With r2SCAN+rVV10, we obtain for Ga2TeSe2 [Cc] an electron effective mass for density of states calculations of 0.19 m0, a 300 K effective density of conduction-band states NC of 2.1e+18 cm⁻³, a CB1–CB2 separation of 0.17 eV, a hole effective mass mp* of 0.81 m0, a mdh* of 1.1 m0 and a 300 K effective density of valence-band states NV of 3e+19 cm⁻³.
Calculations on Ba2LaRuO6 [C2/m] with DFT (r2SCAN) yield an electron effective mass for density of states calculations of 1.8 m0, a 300 K effective density of conduction-band states NC of 6.1e+19 cm⁻³, a gap to the next-higher conduction band in the same spin channel of 0.41 eV, a hole effective mass mp* of 2.8 m0, a mdh* of 3.4 m0 and a 300 K effective density of valence-band states NV of 1.6e+20 cm⁻³.
With DFT (r2SCAN), we obtain for NaCmMo2O8 [I-4] an electron effective mass for density of states calculations of 3.7 m0, a 300 K effective density of conduction-band states NC of 1.8e+20 cm⁻³, a gap to the next-higher conduction band in the same spin channel of 0.16 eV, a hole effective mass mp* of 16 m0, a mdh* of 12 m0 and a 300 K effective density of valence-band states NV of 1e+21 cm⁻³.
With r2SCAN+rVV10, we obtain for Ba2AgAlS4 [P21/c] an electron effective mass for density of states calculations of 0.55 m0, a 300 K effective density of conduction-band states NC of 1e+19 cm⁻³, a CB1–CB2 separation of 0.41 eV, a hole effective mass mp* of 1.2 m0, a mdh* of 2.0 m0 and a 300 K effective density of valence-band states NV of 6.9e+19 cm⁻³.
With DFT (r2SCAN), we obtain for Cs3P6N11 [P4132] an electron effective mass for density of states calculations of 1.9 m0, a 300 K effective density of conduction-band states NC of 6.7e+19 cm⁻³, a CB1–CB2 separation of 0.00 eV, a hole effective mass mp* of 2.0 m0, a mdh* of 1.7 m0 and a 300 K effective density of valence-band states NV of 5.7e+19 cm⁻³.
With DFT (r2SCAN), we obtain for LiMgAlF6 [P321] an electron effective mass for density of states calculations of 0.58 m0, a 300 K effective density of conduction-band states NC of 1.1e+19 cm⁻³, a CB1–CB2 separation of 2.69 eV, a hole effective mass mp* of 20 m0, a mdh* of 29 m0 and a 300 K effective density of valence-band states NV of 3.8e+21 cm⁻³.
With r2SCAN+rVV10, we obtain for Tb7RhBr12 [R-3] an electron effective mass for density of states calculations of 6.2 m0, a 300 K effective density of conduction-band states NC of 3.9e+20 cm⁻³, a CB1–CB2 separation of 0.15 eV, a hole effective mass mp* of 1.7 m0, a mdh* of 5.4 m0 and a 300 K effective density of valence-band states NV of 3.1e+20 cm⁻³.
With DFT (r2SCAN), we obtain for K2Am2Ti3O10 [Fmm2] an electron effective mass for density of states calculations of 4.7 m0, a 300 K effective density of conduction-band states NC of 2.6e+20 cm⁻³, a gap to the next-higher conduction band in the same spin channel of 0.02 eV, an energy separation to the opposite-spin conduction band minimum of 1.12 eV, a hole effective mass mp* of 3.3 m0 and a mdh* of 4.3 m0.
With r2SCAN+U, we obtain for Ni15O28 [P-1] an electron effective mass for density of states calculations of 2.1 m0, a 300 K effective density of conduction-band states NC of 7.6e+19 cm⁻³, a gap to the next-higher conduction band in the same spin channel of 0.01 eV, an energy separation to the opposite-spin conduction band minimum of 0.04 eV, a hole effective mass mp* of 7.2 m0 and a mdh* of 3.9 m0.
Calculations on C10H13NO5Rh [P-1] with r2SCAN+rVV10 yield an electron effective mass for density of states calculations of 7.7 m0, a 300 K effective density of conduction-band states NC of 5.4e+20 cm⁻³, a CB1–CB2 separation of 0.01 eV, a mdh* of 29 m0, a 300 K effective density of valence-band states NV of 3.8e+21 cm⁻³ and a valence-band separation Ev1 − Ev2 of 0.02 eV.
Calculations on MgCd4Se5 [I-4] with r2SCAN+rVV10 yield an electron effective mass for density of states calculations of 0.13 m0, a 300 K effective density of conduction-band states NC of 1.2e+18 cm⁻³, a CB1–CB2 separation of 3.41 eV, a hole effective mass mp* of 0.87 m0, a mdh* of 2.3 m0 and a 300 K effective density of valence-band states NV of 8.9e+19 cm⁻³.
With DFT (r2SCAN), we obtain for Li6Pd2O7 [P-1] an electron effective mass for density of states calculations of 7.1 m0, a 300 K effective density of conduction-band states NC of 4.8e+20 cm⁻³, a CB1–CB2 separation of 0.64 eV, a hole effective mass mp* of 2.8 m0, a mdh* of 3.0 m0 and a 300 K effective density of valence-band states NV of 1.3e+20 cm⁻³.
With DFT (r2SCAN), we obtain for AuCrSe4 [P2/m] an electron effective mass for density of states calculations of 2.4 m0, a 300 K effective density of conduction-band states NC of 9.2e+19 cm⁻³, a gap to the next-higher conduction band in the same spin channel of 0.00 eV, a hole effective mass mp* of 0.52 m0, a mdh* of 0.53 m0 and a 300 K effective density of valence-band states NV of 9.6e+18 cm⁻³.
With r2SCAN+U, we obtain for CsFe(SO4)2 [P-3] an electron effective mass for density of states calculations of 12 m0, a 300 K effective density of conduction-band states NC of 1e+21 cm⁻³, a gap to the next-higher conduction band in the same spin channel of 0.01 eV, a hole effective mass mp* of 9.3 m0, a mdh* of 8.1 m0 and a 300 K effective density of valence-band states NV of 5.8e+20 cm⁻³.
Calculations on BaNpTaO6 [P-31c] with DFT (r2SCAN) yield an electron effective mass for density of states calculations of 11 m0, a 300 K effective density of conduction-band states NC of 8.7e+20 cm⁻³, a gap to the next-higher conduction band in the same spin channel of 0.00 eV, an energy separation to the opposite-spin conduction band minimum of 0.60 eV, a hole effective mass mp* of 10 m0 and a mdh* of 4.9 m0.
Calculations on LaCeGeCl2 [P3m1] with r2SCAN+rVV10 yield an electron effective mass for density of states calculations of 1.1 m0, a 300 K effective density of conduction-band states NC of 3e+19 cm⁻³, a gap to the next-higher conduction band in the same spin channel of 0.16 eV, a mdh* of 24 m0, a 300 K effective density of valence-band states NV of 2.9e+21 cm⁻³ and a VB1–VB2 splitting in the spin channel of the VBM of 0.27 eV.
With DFT (r2SCAN), we obtain for LiAuCm4O8 [Cmmm] an electron effective mass for density of states calculations of 3.4 m0, a 300 K effective density of conduction-band states NC of 1.6e+20 cm⁻³, a gap to the next-higher conduction band in the same spin channel of 2.06 eV, a hole effective mass mp* of 2.7 m0, a mdh* of 5.3 m0 and a 300 K effective density of valence-band states NV of 3e+20 cm⁻³.
Calculations on C10H14B2Cl4MnN2O4 [P-1] with r2SCAN+rVV10 yield an electron effective mass for density of states calculations of 3.3 m0, a 300 K effective density of conduction-band states NC of 1.5e+20 cm⁻³, a gap to the next-higher conduction band in the same spin channel of 0.00 eV, a mdh* of 9.5 m0, a 300 K effective density of valence-band states NV of 7.4e+20 cm⁻³ and a VB1–VB2 splitting in the spin channel of the VBM of 0.02 eV.
With DFT (r2SCAN), we obtain for CaZr(PO4)2 [C2/m] an electron effective mass for density of states calculations of 2.0 m0, a 300 K effective density of conduction-band states NC of 7.3e+19 cm⁻³, a CB1–CB2 separation of 0.46 eV, a hole effective mass mp* of 4.4 m0, a mdh* of 11 m0 and a 300 K effective density of valence-band states NV of 8.7e+20 cm⁻³.
With r2SCAN+rVV10, we obtain for FrK2As [Fm-3m] an electron effective mass for density of states calculations of 0.14 m0, a 300 K effective density of conduction-band states NC of 1.3e+18 cm⁻³, a CB1–CB2 separation of 1.22 eV, a hole effective mass mp* of 1.1 m0, a mdh* of 13 m0 and a 300 K effective density of valence-band states NV of 1.2e+21 cm⁻³.
With r2SCAN+rVV10, we obtain for sumanene (C21H12) an electron effective mass for density of states calculations of 7.6 m0, a 300 K effective density of conduction-band states NC of 5.3e+20 cm⁻³, a CB1–CB2 separation of 0.00 eV, a hole effective mass mp* of 7.5 m0, a mdh* of 12 m0 and a 300 K effective density of valence-band states NV of 1.1e+21 cm⁻³.
Calculations on TaSbO4 [Cmc21] with DFT (r2SCAN) yield an electron effective mass for density of states calculations of 1.8 m0, a 300 K effective density of conduction-band states NC of 5.9e+19 cm⁻³, a CB1–CB2 separation of 0.14 eV, a hole effective mass mp* of 1.9 m0, a mdh* of 5.4 m0 and a 300 K effective density of valence-band states NV of 3.1e+20 cm⁻³.
With r2SCAN+rVV10, we obtain for CsLiHfSe3 [P21/m] an electron effective mass for density of states calculations of 1.9 m0, a 300 K effective density of conduction-band states NC of 6.8e+19 cm⁻³, a CB1–CB2 separation of 0.30 eV, a hole effective mass mp* of 0.84 m0, a mdh* of 1.6 m0 and a 300 K effective density of valence-band states NV of 5.1e+19 cm⁻³.
Calculations on AgSc5Te8 [F-43m] with r2SCAN+rVV10 yield an electron effective mass for density of states calculations of 0.66 m0, a 300 K effective density of conduction-band states NC of 1.4e+19 cm⁻³, a CB1–CB2 separation of 0.06 eV, a hole effective mass mp* of 0.97 m0, a mdh* of 2.3 m0 and a 300 K effective density of valence-band states NV of 8.6e+19 cm⁻³.
Calculations on Ba3WN4 [Pnma] with DFT (r2SCAN) yield an electron effective mass for density of states calculations of 1.9 m0, a 300 K effective density of conduction-band states NC of 6.7e+19 cm⁻³, a CB1–CB2 separation of 0.00 eV, a hole effective mass mp* of 3.4 m0, a mdh* of 4.7 m0 and a 300 K effective density of valence-band states NV of 2.6e+20 cm⁻³.
Calculations on Cs2PmTbO4 [P2/m] with DFT (r2SCAN) yield an electron effective mass for density of states calculations of 0.55 m0, a 300 K effective density of conduction-band states NC of 1e+19 cm⁻³, a CB1–CB2 separation of 0.15 eV, a hole effective mass mp* of 2.3 m0, a mdh* of 5.0 m0 and a 300 K effective density of valence-band states NV of 2.8e+20 cm⁻³.
With r2SCAN+rVV10, we obtain for C10H12N2O5 [P21] an electron effective mass for density of states calculations of 5.6 m0, a 300 K effective density of conduction-band states NC of 3.3e+20 cm⁻³, a CB1–CB2 separation of 0.09 eV, a hole effective mass mp* of 4.7 m0, a mdh* of 5.8 m0 and a 300 K effective density of valence-band states NV of 3.5e+20 cm⁻³.
Calculations on antarcticite (CaCl2·6H2O) with r2SCAN+rVV10 yield an electron effective mass for density of states calculations of 0.46 m0, a 300 K effective density of conduction-band states NC of 7.9e+18 cm⁻³, a CB1–CB2 separation of 1.97 eV, a hole effective mass mp* of 2.4 m0, a mdh* of 5.2 m0 and a 300 K effective density of valence-band states NV of 2.9e+20 cm⁻³.
Calculations on Rb3VBr7 [Cm] with r2SCAN+U+rVV10 yield an electron effective mass for density of states calculations of 1.9 m0, a 300 K effective density of conduction-band states NC of 6.6e+19 cm⁻³, a gap to the next-higher conduction band in the same spin channel of 0.03 eV, an energy separation to the opposite-spin conduction band minimum of 1.13 eV, a hole effective mass mp* of 3.1 m0 and a mdh* of 2.8 m0.
Calculations on TeF4 [P212121] with r2SCAN+rVV10 yield an electron effective mass for density of states calculations of 4.5 m0, a 300 K effective density of conduction-band states NC of 2.4e+20 cm⁻³, a CB1–CB2 separation of 0.00 eV, a hole effective mass mp* of 2.1 m0, a mdh* of 3.4 m0 and a 300 K effective density of valence-band states NV of 1.6e+20 cm⁻³.
With r2SCAN+rVV10, we obtain for Cs2CuAuBr2Cl4 [I4/mmm] an electron effective mass for density of states calculations of 2.3 m0, a 300 K effective density of conduction-band states NC of 8.8e+19 cm⁻³, a CB1–CB2 separation of 3.10 eV, a hole effective mass mp* of 0.39 m0, a mdh* of 1.3 m0 and a 300 K effective density of valence-band states NV of 3.5e+19 cm⁻³.
Calculations on V2O5 [Cc] with DFT (r2SCAN) yield an electron effective mass for density of states calculations of 1.8 m0, a 300 K effective density of conduction-band states NC of 5.8e+19 cm⁻³, a CB1–CB2 separation of 0.64 eV, a hole effective mass mp* of 2.6 m0, a mdh* of 4.4 m0 and a 300 K effective density of valence-band states NV of 2.3e+20 cm⁻³.